- ScMgZn (space group P6₃/mmc): r2SCAN B_0 65 GPa
- CoNi₂InSb (space group P6̄m2), neutral indium self-interstitial, pure-element reservoirs, 30-atom supercell: PBEsol defect formation energy 0.03 eV
- SrAuSF (space group P4/nmm): optB88-vdW lowest ω_opt(Γ) (< 0 if imaginary) -118.9 1/cm
- MgZn2Te3 (space group Cmc21): HSE06 enthalpy of formation -0.75 eV per atom
- AlGeTe (space group R3̄m), for T = 600 K: r²SCAN+rVV10 phonon thermal conductivity in the a direction inside one 100 nm grain 7.4 W/(m·K), κ_L ∥ b (within one 100 nm grain) 7.4 W/(m·K), intragranular κ_lat along the c axis (grain size 100 nm) 0.51 W/(m·K)
- Nb₂CSTe (space group P3m1): LDA V/N 17.0 Å³ per atom
- BaRuRhP2 (space group I-4m2): LAK V/N 20.7 Å³ per atom
- Hf₃GeB (space group Cmcm): r2SCAN unsigned quadrupole coupling constant (QCC) of B 0.426 MHz, max. NQR freq. (B) 0.214 MHz